1. SrY2O4 (Pnma), F on O's site, site 4c at 0.49 0.25 0.28, in the growth that favours it most: r2SCAN with HSE06 band edges (remark: further charges may be stable) formation energy with Fermi level at valence band top (charge +1) -3.69 eV
2. Mg3Se2S (Cc), S vacancy, in the growth that favours it most: r2SCAN+rVV10 with HSE06 band edges formation energy with Fermi level at valence band top (charge +2) -2.36 eV, formation energy with Fermi level at valence band top (charge +1) -0.49 eV, formation energy with Fermi level at valence band top (charge 0) 1.46 eV, formation energy with Fermi level at valence band top (charge -1) 5.35 eV, formation energy with Fermi level at valence band top (charge -2) 9.96 eV
3. V2WO8 (Cm, monoclinic), oxygen vacancy, Wyckoff site 2a, (x, y, z) = (0.0, 0, 0.62), atomic chemical potentials minimizing the defect formation energy: r2SCAN with HSE06 band edges (remark: further charges may be stable) formation energy with Fermi level at valence band top (charge +2) -4.61 eV, formation energy with Fermi level at valence band top (charge +1) -2.21 eV
4. wurtzite zinc monoselenide (P63mc, hexagonal), lithium substitutional on zinc, growth conditions most conducive to defect formation: r2SCAN with HSE06 band edges formation energy with Fermi level at valence band top (charge +1) 1.41 eV, formation energy with Fermi level at valence band top (charge 0) 1.04 eV, formation energy with Fermi level at valence band top (charge -1) 1.15 eV
5. AgIn3P2Te2 (P-4m2), interstitial H, in the growth that favours it most: r2SCAN+rVV10 with HSE06 band edges formation energy with Fermi level at valence band top (charge +1) 1.17 eV, formation energy with Fermi level at valence band top (charge -1) 2.31 eV
6. Ti2Ni2GaSb (I-42d, tetragonal), selenium substitutional on antimony, growth conditions most conducive to defect formation: r2SCAN with HSE06 band edges (remark: further charges may be stable) formation energy with Fermi level at valence band top (charge +1) 0.35 eV, formation energy with Fermi level at valence band top (charge 0) 1.04 eV
7. PtTeSe4 (C2/m, monoclinic), promethium substitutional on platinum, growth conditions most conducive to defect formation: r2SCAN+rVV10 with HSE06 band edges formation energy with Fermi level at valence band top (charge 0) 0.84 eV, formation energy with Fermi level at valence band top (charge -1) 0.85 eV
8. half-Heusler ScPtSb (F-43m, cubic), tin substitutional on antimony, growth conditions most conducive to defect formation: r2SCAN with HSE06 band edges (remark: Its formation energy is below zero at every Fermi level, so either the crystal takes up this defect in bulk, or a competing phase that would limit it isn't listed) formation energy with Fermi level at valence band top (charge 0) -0.32 eV, formation energy with Fermi level at valence band top (charge -1) -0.30 eV